DFT results

r2SCAN run on MgSO4 (space group I-4) finished: effective mass of holes in the a–b plane = 24 mₑ, effective hole mass along the crystallographic c axis = 32 mₑ
r2SCAN run on Ti3NbIn2 (space group Cmmm) finished: magnetization M = 0.00 μB per atom
MACE-MPA-0 (machine-learned potential) run on CoNiZnGe(110) surface (space group F-43m), 6.0 Å slab finished: surface energy = 1.07 J m⁻²
r2SCAN run on VPd3Pt4 (space group I4/mmm) finished: electric field gradient (EFG) V_zz at vanadium nuclei = 1.24 ×10²¹ V/m², η_Q(V) = 0.15, V quadrupolar coupling constant C_Q (absolute value) = 1.56 MHz, frequency of the uppermost V NQR line = 0.334 MHz
HSE06 run on α-quartz SiO2 (space group P3221), As on Si's site next to C on O's site (remark: As_Si–C_O can rearrange into a lower defect; the host may rearrange around As_Si–C_O(+2)) finished: metastable ε(3+/2+) − E_v = 0.35 eV, metastable E_c − ε(3+/2+) = 7.43 eV
r2SCAN+U run on Ba2MnSbO6 (space group I4/mmm) finished: shear modulus μ = 87.3 GPa, elastic modulus = 215 GPa, Poisson's coefficient ν = 0.23, ρ = 6.74 g cm⁻³, B = 128 GPa, universal elastic anisotropy (A_U) = 0.47
r2SCAN run on Al6P2AsSb3 (space group P3m1) (remark: without LO-TO splitting) finished: highest-frequency Γ mode without LO–TO splitting = 440 cm^-1
PBEsol + SOC run on Bi3Se4 (space group R-3m) finished: temperature coefficient of resistivity at 300 K = 0.34 % per K, electrical resistivity at 77 K = 19 μΩ·cm, 8 nm wire resistivity at 300 K along the best of three axes = 100 μΩ·cm, current-weighted MFP at 300 K = 3.6 nm, Drude lifetime τ_D at T = 300 K = 5.9 fs, Wiedemann–Franz electronic thermal conductivity at 300 K = 8.2 W m⁻¹ K⁻¹
r2SCAN+D3(BJ) run on SiS (space group Cmc2_1), +2% (010) biaxial strain finished: atomic volume = 22.5 Å3/atom
r2SCAN run on La2MgNi9 (space group R3m) finished: electric field gradient (EFG) V_zz at magnesium nuclei = 0.35 ×10²¹ V/m², η_Q(Mg) = 0.00, Mg quadrupolar coupling constant C_Q (absolute value) = 1.67 MHz, frequency of the uppermost Mg NQR line = 0.500 MHz
SevenNet-0+D3(BJ) (machine-learned potential) run on C4H10F4GeS2 (space group P2_1/c), pressurized to 1.5 GPa finished: lowest ω_opt(Γ) (< 0 if imaginary) = 41.05 cm^-1
r2SCAN run on Ba2CaO3 (space group C2/c), [001], [010] shear strain component = +2.4% finished: lowest ω_opt(Γ) (< 0 if imaginary) = 45.60 cm^-1, direction-averaged optical dielectric constant = 3.708, zero-frequency electronic refractive index (directional average) = 1.926
r2SCAN run on Bi2PbO5 (space group Cmc21), on the lattice of Bi2GeO5 finished: strong-absorption edge at α = 10 × 10⁴ cm⁻¹ = 2.254 eV, reflectance at 589 nm = 25.04 %, refractive index at 589 nm = 2.981, extinction coefficient κ (λ = 589 nm) = 0.244, refractive index at 193 nm = 2.514, extinction coefficient κ (λ = 193 nm) = 1.424
TM run on MoMnFeGa (space group F-43m) finished: formation energy from the elements = -0.14 eV per atom
r2SCAN run on Ba2Pd4InSn3 (space group P-4m2) finished: ε′(633 nm) = -11, optical dielectric constant (imaginary part, 633 nm) = 11
PBEsol run on Ga6BAs7 (space group R3m) finished: atomic volume = 21.4 Å3/atom
PBEsol+DMFT at 600 K with a fixed double counting run on Zr3Ti2Si3 (space group P6_3/mcm) finished: magnetic-ion contribution to the states at the poorer edge of the DMFT gap (0 if there is no gap or a wide band sets it) = 0.00 %
HSE06 run on NaGaWO5 (space group C2/c) finished: computed E_g^dir = 3.89 eV, computed band gap with SOC = 3.82 eV, computed minimum direct band gap with spin-orbit coupling = 3.82 eV
r2SCAN run on Nb3W (space group Cmme) finished: ρ = 11.02 g cm⁻³, energy above the lowest-energy combination of other phases = 26 meV atom⁻¹, cohesion energy = 6.82 eV per atom, D(E_F) = 1.10 per eV per atom
r2SCANh run on ZrCuSiAs-type LaMnAsO finished: computed electronic band gap = 1.75 eV [expt.: band gap 1.0 eV (approximate)]
r2SCAN run on MnP2S6 (space group C2/c) finished: magnetization M = 0.00 μB per atom
r2SCAN and r2SCAN+rVV10 run on La3Cu3Bi4 (space group I-43d) finished: highest infrared-active longitudinal optical mode frequency = 163 cm^-1
r2SCAN run on Rb2Zn3GeP4 (space group C222) finished: energy above the ground-state hull = 40 meV atom⁻¹, cohesion energy = 2.74 eV per atom, ρ = 4.06 g cm⁻³
HSE06+D3 run on BS (space group Fmm2) finished: computed electronic band gap = 2.94 eV [expt.: BS (rhombohedral (r-BS), R-3m): optical gap 3.1 eV (powder, absorption onset at 400 nm, p-type, UV-vis absorption)]
vdW-DF-cx run on MgZnCdSe2Te (space group P1) (remark: doubtful: it includes the strain energy of another functional's geometry) finished: mixing energy relative to MgZn2Se2Te and MgCd2Se2Te in the Cm structure = 0.965 meV atom⁻¹
r2SCAN+rVV10 with HSE06 band edges run on Cu2HgSiTe4 (110)/barium metasilicate (001) junction finished: VBO (Cu2HgSiTe4 − BaSiO3) = 2.70 eV, CBO (Cu2HgSiTe4 − BaSiO3) = -3.07 eV
PBEsol run on MnInAl (space group P42/mmc) (remark: not the ground state) finished: atomic volume = 17.9 Å3/atom
HSE06 run on Cu3Zn(P2O7)2 (space group P2_1/c) finished: computed electronic band gap = 3.93 eV
MS1 run on Rb2ZrBr3Cl3 (space group Fmm2) finished: computed electronic band gap = 3.33 eV
r2SCAN+rVV10 run on tetragonal zirconia (100)/SrMg2As2 (10-11) finished: separation work = 0.98 J m⁻², shortest interatomic distance across the interface = 1.94 Å, interfacial dipole shift = -0.13 eV
Boltzmann equation in r2SCAN+U+rVV10 run on BeCo2O4 (space group P6_3mc) finished: wave-like tunneling fraction of the lattice thermal conductivity at 300 K from the Boltzmann transport equation with r2SCAN+U = 1.00 %, κ_lat along the lowest-conductivity axis (T = 300 K, BTE, r²SCAN+U) = 65.05 W m⁻¹ K⁻¹, κ_lat anisotropy ratio (max/min) at 300 K from BTE calculations using r2SCAN with a Hubbard U correction = 1.02, r2SCAN+U BTE mode-averaged phonon linewidth normalized by frequency at 300 K = 0.20 %, directionally averaged lattice thermal conductivity κ_lat at 300 K from r2SCAN+U with van der Waals corrections = 65.8 W m⁻¹ K⁻¹
MACE-MPA-0 (machine-learned potential) run on hexagonal diamond Sn, -0.5% (0001) biaxial strain (remark: without LO-TO splitting) finished: highest-frequency Γ mode without LO–TO splitting = 165 cm^-1 [expt.: unstrained Sn (β-Sn, I41/amd): highest zone-centre phonon 132.5 cm⁻¹ (Γ5 mode, neutron scattering)]